{"formula": "GeSi2", "sg": "I41/amd", "xc": "MACE-MPA-0 (machine-learned potential)", "unit-cell volume (Z = 4) [Å³]": 254.9}
{"formula": "RaSnO3", "sg": "Pm-3m", "xc": "DFT (PBEsol)", "unit-cell volume [Å³]": 72.46, "number of formula units Z": 1, "volume per atom [Å³]": 14.49}
{"formula": "CdSiN2", "sg": "I-42d", "xc": "r²SCAN+rVV10", "unit-cell volume (Z = 4) [Å³]": 186.9}
{"formula": "K3Sn5Cl3F10", "sg": "Cmcm", "xc": "r²SCAN+rVV10", "unit-cell volume (84 atoms) [Å³]": 1644, "volume per atom [Å³]": 19.57}
{"formula": "KEuS2", "sg": "R-3m", "xc": "r²SCAN+rVV10", "unit-cell volume (hexagonal axes, 12 atoms) [Å³]": 322.4}
{"formula": "LiFeF4", "sg": "Pbcn", "xc": "HSE06 hybrid DFT", "unit-cell volume (Z = 4) [Å³]": 250.6}
{"formula": "HfTa2C2", "sg": "Immm", "xc": "DFT (PBEsol)", "remark": "doubtful: it relaxed to a cell whose proportions differ from the given one's by over 8%", "unit-cell volume [Å³]": 134.5, "number of atoms in the cell": 10}
{"formula": "Eu2PdPtGe6", "sg": "Amm2", "xc": "DFT (PBEsol)", "unit-cell volume [Å³]": 392.1, "number of formula units Z": 2}
{"formula": "LuCu2O4", "sg": "I41/a", "xc": "HSE06 hybrid DFT", "unit-cell volume [Å³]": 296.5, "number of atoms in the cell": 28, "volume per atom [Å³]": 10.59}
{"formula": "InGaSe2", "sg": "R3m", "xc": "HSE06+D3", "unit-cell volume (hexagonal axes) [Å³]": 310.2, "number of atoms in the cell": 12}
{"formula": "GaAl2PBi2", "sg": "P3m1", "xc": "DFT-LDA", "unit-cell volume (Z = 1) [Å³]": 161.6}
{"formula": "Lu4Se3S", "sg": "Pm-3m", "xc": "r2SCAN meta-GGA", "unit-cell volume [Å³]": 170.9, "number of atoms in the cell": 8, "volume per atom [Å³]": 21.36}